{"formula": "NaSbSe2", "sg": "R-3m", "xc": "r2SCAN", "unit-cell volume (hexagonal axes) [Å³]": 310.1, "number of atoms in the cell": 12}
{"formula": "XeBr2", "sg": "P4/m", "xc": "r2SCAN+rVV10", "unit-cell volume [Å³]": 265.3, "number of formula units Z": 2}
{"formula": "ZnGa2SiN4", "sg": "I-42m", "xc": "r2SCAN", "unit-cell volume [Å³]": 172.5, "number of atoms in the cell": 16, "volume per atom [Å³]": 10.78}
{"formula": "anti-CdCl2-type Cs2O", "sg": "R-3m", "xc": "r2SCAN", "unit-cell volume (hexagonal axes) [Å³]": 309.6, "number of atoms in the cell": 9}
{"formula": "CaTiSe2", "sg": "P21/m", "xc": "r2SCAN", "unit-cell volume [Å³]": 1804, "number of atoms in the cell": 80, "volume per atom [Å³]": 22.55}
{"formula": "Pt3TeSe5", "sg": "P3m1", "xc": "PBE+D3(BJ)", "unit-cell volume [Å³]": 184.1, "number of atoms in the cell": 9}
{"formula": "ReGaGe", "sg": "P4/nmm", "xc": "r2SCAN+rVV10", "unit-cell volume (Z = 2) [Å³]": 85.92}
{"formula": "ZnV4O9", "sg": "P4/n", "xc": "r2SCAN+U", "unit-cell volume [Å³]": 339.1, "number of formula units Z": 2}
{"formula": "MgNb2O6", "sg": "Pbcn", "xc": "r2SCAN+D4", "unit-cell volume [Å³]": 405.7, "number of formula units Z": 4, "volume per atom [Å³]": 11.27}
{"formula": "chalcopyrite AgInTe2", "xc": "PBEsol", "unit-cell volume (16 atoms) [Å³]": 528.1, "volume per atom [Å³]": 33.01}
{"formula": "SiGe", "sg": "P63/mmc", "xc": "LDA", "unit-cell volume [Å³]": 168.5, "number of formula units Z": 4}
{"formula": "BaLaAu2As2", "sg": "P-3m1", "xc": "r2SCAN", "unit-cell volume [Å³]": 154.7, "number of atoms in the cell": 6}
{"formula": "Ra2SnBr3Cl3", "sg": "P212121", "xc": "HSEsol", "unit-cell volume [Å³]": 1139, "number of formula units Z": 4}
{"formula": "GaAl2P3", "sg": "Immm", "xc": "PET-OMAD-S (machine-learned potential)", "unit-cell volume (Z = 2) [Å³]": 192.9}
{"formula": "Al4PAs2Sb", "sg": "Pm", "xc": "PBE", "unit-cell volume [Å³]": 195.2, "number of formula units Z": 1, "volume per atom [Å³]": 24.40}
{"formula": "Sc2AuAg3", "sg": "P4mm", "xc": "r2SCAN", "unit-cell volume [Å³]": 110.9, "number of formula units Z": 1, "volume per atom [Å³]": 18.48}